| Compound | Space group | Method | Result |
|---|---|---|---|
| K3 S4 Sb1 | #217 | r2SCAN+rVV10 | unit cell volume (Z = 2) 448.3 Å³ |
| B2 Nb1 Sc1 | #26 | DFT-PBEsol | unit cell volume 95.78 Å³; number of atoms in the cell 8 |
| InGa3Sb3As | Amm2 | DFT-PBE | unit cell volume 477.4 Å³; number of formula units Z 2; volume per atom 29.84 Å³ |
| Hf3 Ni1 Sm6 W4 | #194 | DFT-PBE | unit cell volume (28 atoms) 646.0 Å³ |
| Ag1 Br6 Cs2 In1 | #123 | HSEsol | unit cell volume 331.7 Å³; number of atoms in the cell 10 |
| Br6 Cu2 Pb1 Tl2 | #12 | r2SCAN+rVV10 | unit cell volume (22 atoms) 696.7 Å³; volume per atom 31.67 Å³ |
| In1 N4 Zr5 | #12 | BEEF-vdW | unit cell volume 299.4 Å³; number of atoms in the cell 20; volume per atom 14.97 Å³ |
| Ba2AgBi | Fm-3m | r2SCAN+rVV10 | unit cell volume 582.6 Å³; number of atoms in the cell 16 |
| Ca1 Mg2 Sb2 | #164 | DFT-HSE06 | unit cell volume 142.2 Å³; number of formula units Z 1 |
| Br3 Lu1 | #176 | DFT-PBEsol | unit cell volume 255.9 Å³; number of atoms in the cell 8 |
| PtAu5 | P4/mmm | DFT-PBEsol | unit cell volume 99.61 Å³; number of formula units Z 1 |
| Ba1 O6 Sr1 Zr2 | #123 | DFT-r2SCAN | unit cell volume 145.9 Å³; number of formula units Z 1; volume per atom 14.59 Å³ |
| Ni1 Pd2 Ta1 | #139 | SCAN+rVV10 | unit cell volume (Z = 2) 111.4 Å³ |
| C54 TiGe2 | Fddd | DFT-PBEsol | unit cell volume (24 atoms) 371.6 Å³ |
| ordered Zr3Se0.5S1.5 | #38 | PET-MAD-S 1.6 (machine-learned potential) | unit cell volume 408.2 Å³; number of atoms in the cell 20 |
| Al8 Cr3 Ru2 | #217 | DFT-r2SCAN | unit cell volume 757.1 Å³; number of formula units Z 4 |